DFT results

r²SCAN+rVV10 gives RbMgAsCl6 in P312 a hole mass (in the ab plane) of 20 m_e and a hole mass (along c) of 37 m_e.
r²SCAN+rVV10 gives KNaTaCl6 in P-31c a magnetisation of 0.046 T.
r²SCAN predicts that ordered Cd0.5Zn0.5SiP2 in I-4 (at 600 K) has a lattice thermal conductivity of 6.8 W/(m K), an isotopically pure lattice thermal conductivity of 6.9 W/(m K), a lattice thermal conductivity in 100 nm grains of 2.9 W/(m K), a lattice thermal diffusivity of 3.5 mm²/s, an isochoric heat capacity of 1.97 MJ/(m³ K) and a heat capacity weighted anharmonic linewidth percent of frequency of 1.7.
r²SCAN predicts that Cu2ZnO3 in Pmmn has an energy of formation of -0.99 eV/atom.
r²SCAN + SOC predicts that antifluorite Mg2C (remark: The undoped crystal's own electrons and holes change the coefficient by 10 μV/K or more up to 10¹⁸ per cm³ at 900 K, and the second set's often at heavier doping and lower temperature too. Those values hang on the gap, and on giving electrons and holes the same relaxation time. r2SCAN usually makes a gap too narrow. HSE06 gives these bands a gap of 1.39 eV) has a undoped Seebeck coefficient (600 K) of -490 μV/K and a undoped Seebeck coefficient (900 K) of -321 μV/K.
r²SCAN predicts that As-doped NiSi(212)/Si(001) interface (As on Si site) (0.56×10¹⁴ per cm²) (remark: a nearly equal site gives another shift; the contact is strongly strained; the reference site may not be converged; an idealized interface; this method failed its lab check) has a segregation energy (from the interior of Si) of -0.61 eV and a segregation energy (from the interior of NiSi) of -0.92 eV.
SevenNet-0 (machine-learned potential) predicts that Ga3AlN3As in Pm (+2.4% biaxial strain in the (001) plane) has a lowest optical phonon at the zone centre (negative if imaginary) of 76.28 cm⁻¹.
HSE06 predicts that Sr2AuN in R-3m has an energy of formation of -0.58 eV/atom.
r²SCAN gives Zr2Ta in C2/m a shear modulus of 41.5 GPa, a Young's modulus of 110 GPa, a Poisson ratio of 0.33, a density of 9.32 g/cm³, a hydrostatic bulk modulus of 105 GPa and a universal anisotropy index of 0.23.
r²SCAN predicts that ScMgZnSn in Pmmm has a mean Bader charge (Sc) of 1.35 e, a mean Bader charge (Mg) of 1.45 e, a mean Bader charge (Zn) of -1.09 e and a mean Bader charge (Sn) of -1.71 e.
r²SCAN predicts that RaEuTa2O7 in Immm has a field gradient Vzz (Ra) of -38.2 ×10²¹ V/m², a field gradient's asymmetry (Ra) of 0.23, a field gradient Vzz (Ta) of -14.8 ×10²¹ V/m², a field gradient's asymmetry (Ta) of 0.50, a quadrupole coupling size (Ta) of 1132 MHz and a highest NQR line (Ta) of 236 MHz.
vdW-DF-cx gives a (110)-oriented surface of Zr8N2O3 in C2/m (5.5 Å film) (remark: doubtful: it includes the strain energy of another functional's geometry) a surface energy of 2.30 J/m2.
r²SCAN predicts that Lu2Mo2C3 in C2/m has a reflectance (450 nm) of 42 %, a reflectance (550 nm) of 46 %, a reflectance (633 nm) of 46 % and a reflectance (650 nm) of 46 %.
HSE06 predicts that Y4Al4O11 in Pm has an electronic permittivity of 4.45, a refractive index of 2.11, a birefringence of 0.112, a reflectance below the gap of 0.127 and an electronic polarisability of 25.8 Å³ per formula unit.
r²SCAN predicts that Sr2Cu4ZnGe3 in P-4m2 has a wavelength (dip in reflectance) of 410 nm and a reflectance (dip in reflectance) of 34 %.
r²SCAN+rVV10 predicts that CsKHI3 in Cmcm has an energy of formation of -1.12 eV/atom.
r²SCAN predicts that AgZn3GaS5 in P1 (remark: signs depend on the cell's orientation) has a piezoelectric stress coefficient (e11) of -0.19 C/m², a piezoelectric stress coefficient (e12) of 0.15 C/m², a piezoelectric stress coefficient (e13) of 0.15 C/m², a piezoelectric stress coefficient (e14) of 0.00 C/m², a piezoelectric stress coefficient (e15) of 0.00 C/m² and a piezoelectric stress coefficient (e16) of 0.00 C/m².
r²SCAN shifted to the HSE06 gap predicts that Pr3OsO7 in Cmcm (remark: 4f levels left out) has a calculated onset above band gap of 0.17 eV, an onset of direct absorption at 10 per μm of 2.91 eV, a direct absorption at 589 nm of 0.00 per μm and an efficiency of an ideal solar cell 0.5 μm thick by direct absorption of 8.8 %.
r²SCAN predicts that Zr3PtAu2Al3 in P-62m has a states at Fermi level with spin-orbit coupling of 0.33 per eV per atom.
RPA+ on r²SCAN's orbitals predicts that Na_i diffusion in β-Ga2O3 (+1 charge state) (remark: this method missed its lab check) has a migration barrier (along [0 1 0]) of 0.39 eV.
r²SCAN predicts that Cu2Cr3TaS8 in Pmna has an energy of formation of -0.97 eV/atom.
r²SCAN+rVV10 gives C2H10Li2N2O8S2 in C2/c a mean on site force constant (Li) of 83 N/m, a mean on site force constant (C) of 848 N/m, a mean on site force constant (O) of 360 N/m, a mean on site force constant (N) of 985 N/m, a mean on site force constant (H) of 248 N/m and a mean on site force constant (S) of 1245 N/m.
vdW-DF-cx gives VNb2WSi4 in Pmmm (at 12 GPa) a density of states within about 0.2 eV of the Fermi level of 0.576 states/eV per atom.
r²SCAN with HSE06 band edges gives a silicon atom occupying a gallium lattice site in ordered Ga0.75Al0.25N in Cm (site 2a at 0 0 0, in the growth that favours it most) (remark: further charges may be stable) a formation energy with Fermi level at valence band top (charge +1) of -2.35 eV and a formation energy with Fermi level at valence band top (charge 0) of 1.34 eV.